DFT results

formula & space group & case & theory & result \\
\hline
CaSc3N & Pm-3m & - & WC & density of states N(E) averaged over approximately E_F ± 0.2 eV 1.428 states/eV per atom \\
LiTbS2 & R-3m & (10-14) surface, slab: large & the study of adsorption in HSE06+D4 (starting from r2SCAN+rVV10's structures) & E_ads of CO (HSE06+D4) -0.47 eV \\